## MgCaSr2Cl8 (space group No. 65), under biaxial strain of +1% in the (100) plane
MACE-MPA-0 (machine-learned potential) results
volume: 30 Å³ per atom

## Ga2SrAs2 (space group No. 10), point defect H_i
r2SCAN with HSE06 band edges results
transition level above valence band (+1/-1): 0.20 eV
transition level below conduction band (+1/-1): 0.62 eV

## Al3Ru6NbTi2 (space group No. 12), point defect Al_Ti (q = 0), periodic cell with 24 atoms
r2SCAN+rVV10 results
density of states within about 0.4 eV of the Fermi level: 0.620 states/eV per atom

## AlCuAc2O6 (space group No. 123)
r2SCAN shifted to the HSE06 gap results
calculated onset above band gap: 0.33 eV
onset of direct absorption at 10 per μm: 2.32 eV
direct absorption at 589 nm: 0.00 per μm
efficiency of an ideal solar cell 0.5 μm thick by direct absorption: 14.2 %

## Ga2Zn3Ni4 (space group No. 12)
DFT-r2SCAN results
elastic constant (C44): 69.1 GPa
elastic constant (C55): 52.4 GPa
elastic constant (C66): 99.0 GPa
elastic constant (C15): 42.6 GPa
elastic constant (C25): -28.6 GPa
elastic constant (C35): -13.1 GPa

## CdIn2SiAs4 (space group I-42m)
r2SCAN+rVV10 results
energy above hull: 4 meV/atom
cohesive energy: 3.23 eV/atom
density: 5.38 g/cm³

## Al3AuPa2 (space group No. 194)
DFT-r2SCAN results
density: 10.53 g/cm³
energy above competing phases: -46 meV/atom
cohesive energy: 4.94 eV/atom
states at Fermi level: 0.70 per eV per atom

## Cu5NiPt4 (space group No. 123), under biaxial strain of +1% in the (001) plane
DFT-r2SCAN results
strain normal to the (001) plane: -1.724 %

## Co4WNb (space group No. 216)
DFT-HSE06 results
density of states within about 0.4 eV of the Fermi level: 0.538 states/eV per atom
spin polarisation near the Fermi level: 11.12 %
largest spin moment on one atom: 2.017 μB

## HoB12H12 (space group No. 15)
r2SCAN shifted to the HSE06 gap results
remark: 4f levels left out
calculated onset above band gap: 0.19 eV
direct absorption at 589 nm: 5.1 per μm
efficiency of an ideal solar cell 0.5 μm thick by direct absorption: 24.5 %

## SnBi4S7 (space group P-3m1)
vdW-DF-cx results
formation energy: -0.6 eV per atom

## GaAg5Te6 (space group No. 12)
r2SCAN+rVV10 results
states at the Fermi level: 0.41 per eV per atom

## CdBr2·2H2O (space group No. 12)
r2SCAN+rVV10 results
electron mass (at 28° from [101]): 0.28 m_e
electron mass (at 8° from [10−1]): 0.31 m_e
electron mass (along b): 0.45 m_e

## Rb2SiAsP (space group Ima2)
mTASK results
electron effective mass: 0.97 electron masses

## C2H12N6O8S2Zn (space group No. 122)
r2SCAN+rVV10 results
mean Bader charge (Zn): 1.41 e
mean Bader charge (C): 1.87 e
mean Bader charge (O): -1.41 e
mean Bader charge (N): -1.31 e
mean Bader charge (H): 0.49 e
mean Bader charge (S): 4.06 e

## Zn4Hg8Se6Te3S3 (space group No. 8)
DFT (LDA) results
remark: doubtful: it includes the strain energy of another functional's geometry
energy of mixing from Hg4Zn2Se3Te3 and Hg4Zn2Se3S3 in the P3m1 structure: 3.838 meV/atom

## ordered Mg0.2Cd0.2Zn0.6Te(11-20) slab (space group No. 160), thickness t = 6.6 Å
AM05 results
calculated band gap: 2.0 eV

## Ca2Pt4InGa3 (space group P-4m2)
DFT-r2SCAN results
remark: metallic, and in good metals electrons carry most of the heat
bulk over shear modulus: 3.82
longitudinal sound speed: 3.88 km/s
transverse sound speed: 1.71 km/s
mean sound speed: 1.93 km/s
Debye temperature: 214 K
minimum lattice thermal conductivity: 0.56 W/(m K)

## AgCu3Ca8 (space group No. 89)
DFT-HSE06 results
formation energy: -0.1 eV per atom

## Ga2SrP2 (space group No. 10)
DFT-r2SCAN results
hole mass (at 12° from a): 0.22 m_e
hole mass (along b): 0.67 m_e
hole mass (at 12° from the normal to the ab plane): 1.2 m_e

## rock salt strontium monosulfide (space group No. 225), conduction electrons
HSE06 + SOC results
highest power factor over relaxation time (300 K): 10 ×10¹⁰ W/(m K² s)
highest power factor over relaxation time (600 K): 29 ×10¹⁰ W/(m K² s)
highest power factor over relaxation time (900 K): 51 ×10¹⁰ W/(m K² s)

## RhAgF4 (space group No. 14)
DFT-r2SCAN results
bulk over shear modulus: 2.68
longitudinal sound speed: 4.01 km/s
transverse sound speed: 2.00 km/s
mean sound speed: 2.24 km/s
Debye temperature: 283 K
minimum lattice thermal conductivity: 0.80 W/(m K)

## B2 YRh (space group Pm-3m), (111) surface
DFT-r2SCAN results
surface energy: 1.5 J/m²

## C10H8MnN6O4S2 (space group No. 2)
r2SCAN+rVV10 results
quadrupole coupling size (S): 33.1 MHz
highest NQR line (S): 16.5 MHz

## Al3Y5La (space group No. 189)
DFT-r2SCAN results
states at the Fermi level per eV per atom of its element (La 5d): 0.96
states at the Fermi level per eV per atom of its element (La 4f): 0.12
states at the Fermi level per eV per atom of its element (Y 4d): 0.96
states at the Fermi level per eV per atom of its element (Al 3p): 0.29

## a-N40O20Si40, point defect Gd_Si, site-to-site average
DFT-r2SCAN results
remark: the same calculation in HSE06 failed its lab check in oxides; a learned potential made the glass
transition level above valence band (0/-1): 0.26 eV

## ordered Ga0.2Al0.8P0.8As0.2 (space group No. 160)
DFT-r2SCAN results
calculated band gap: 1.7 eV

## germanium monophosphide, two-dimensional structure
DFT-r2SCAN results
electron affinity: 4.4 eV

## TlBSe3 (space group No. 9)
r2SCAN + SOC results
remark: The undoped crystal's own electrons and holes change the coefficient by 10 μV/K or more up to 10¹⁸ per cm³ at 900 K, and the second set's often at heavier doping and lower temperature too. Those values hang on the gap, and on giving electrons and holes the same relaxation time. r2SCAN usually makes a gap too narrow. HSE06 gives these bands a gap of 1.56 eV
undoped Seebeck coefficient (600 K): -468 μV/K
undoped Seebeck coefficient (900 K): -300 μV/K

## AgTiO2F (space group I4/mcm)
DFT-r2SCAN results
electronic permittivity by r2SCAN: 6.40

## ZrZn (space group Pm-3m), (210) surface
DFT-r2SCAN results
work function: 3.9 eV

## Th2TiWN6 (space group R3)
DFT-r2SCAN results
bulk modulus: 186 GPa